Simulation summary

## tetragonal VTi (space group P4/nmm, tetragonal)
DFT (r2SCAN) results
DOS at the Fermi level: 1.49 per eV per atom

## tetragonal Pd$_4$TiMg$_3$ (space group P4/mmm, tetragonal)
DFT (r2SCAN) results
reflectance at 450 nm: 50 %
reflectance at 550 nm: 58 %
reflectance at 633 nm: 63 %
reflectance at 650 nm: 64 %

## orthorhombic Sc$_2$CsF$_7$ (space group Cmmm, orthorhombic)
DFT (r2SCAN) results
E$_f$: -4.0 eV/atom

## tetragonal WO3 (space group P4/ncc)
DFT (r2SCAN) results
remark: doubtful
shortest O nearest-neighbour distance: 1.739 angstrom

## β-Ca2SiO4 (space group P21/c), Nd on Ca's site, site 4e at 0.02 0.0 0.3, in the growth that favours it most
r²SCAN with HSE06 band edges results
defect formation enthalpy with the Fermi energy at midgap: -0.62 eV

## Ag4ZnGa7 (space group P-3m1)
DFT (r2SCAN) results
average Bader volume of Ag: 18.1 Å³
average Bader volume of Zn: 15.2 Å³
average Bader volume of Ga: 16.5 Å³

## tetragonal Mo₂PaCaO₈ (space group I4̄, No. 82)
r²SCAN+U results
average Bader volume of Ca: 10.7 Å³
average Bader volume of Pa: 14.9 Å³
average Bader volume of Mo: 10.9 Å³
average Bader volume of O: 12.5 Å³

## tetragonal Sn$_2$KCl$_5$ (space group I4/mcm, tetragonal)
r²SCAN+rVV10 results
phonon contribution to the Helmholtz free energy (T = 50 K): 21 meV atom⁻¹
phonon contribution to the Helmholtz free energy (T = 100 K): 14 meV atom⁻¹
phonon contribution to the Helmholtz free energy (T = 200 K): -14 meV atom⁻¹
phonon contribution to the Helmholtz free energy (T = 298 K): -54 meV atom⁻¹
phonon contribution to the Helmholtz free energy (T = 600 K): -218 meV atom⁻¹
phonon contribution to the Helmholtz free energy (T = 1000 K): -497 meV atom⁻¹

## Mg5WRh6 (space group Immm)
DFT (r2SCAN) results
electron occupation of the 5d subshell per tungsten atom: 4.7
occupied W 5d band center relative to the Fermi level: -3.79 eV
electron occupation of the 4d subshell per rhodium atom: 8.7
occupied Rh 4d band center relative to the Fermi level: -2.43 eV

## tetragonal Zn$_4$Rh$_3$Ni (space group P4/mmm, tetragonal)
DFT (r2SCAN) results
E$_f$: -0.4 eV/atom

## orthorhombic La$_3$Ge$_3$Si (space group Imm2, orthorhombic)
DFT (r2SCAN) results
ε$_2$ at 3 eV excluding the intraband (Drude) term: 17
ε$_2$ at 5 eV excluding the intraband (Drude) term: 8.6

## monoclinic ordered AgTe$_{0.5}$Se$_{1.5}$ (space group Cc, monoclinic)
r²SCAN+rVV10 results
Ag 4d PDOS at E$_F$ (states/eV/Ag atom): 0.018
Te 5s PDOS at E$_F$ (states/eV/Te atom): 0.007
Te 5p PDOS at E$_F$ (states/eV/Te atom): 0.097
Se 4p PDOS at E$_F$ (states/eV/Se atom): 0.059

## NaGa5S8 (space group Cmc21)
r²SCAN+rVV10 results
E$_f$: -0.9 eV/atom

## orthorhombic Al$_2$MgSr (space group Cmcm, orthorhombic)
DFT (r2SCAN) results
G-modulus: 32.3 GPa
E-modulus: 77.2 GPa
Poisson's ratio (μ): 0.19
mass per unit volume: 2.75 g/cm3
inverse volume compressibility: 41.7 GPa
universal anisotropy index A^U: 0.18

## Ta4WMo (space group P4/mmm)
DFT (r2SCAN) results
plasma frequency ω$_p$: 6.7 eV
RMS Fermi speed: 0.57 ×10⁶ m/s
spin-summed density of states at the Fermi energy: 0.93 per eV per atom
electron-phonon coupling strength: 0.70
electron-phonon coupling parameter for transport: 0.56
phonon energy at which the cumulative transport electron-phonon coupling reaches half its total: 17 meV

## orthorhombic Ni$_2$Y$_3$Ge$_3$ (space group Cmcm, orthorhombic)
DFT (r2SCAN) results
phonon energy ħω below which 50% of the resistivity ρ(77 K) arises: 14 meV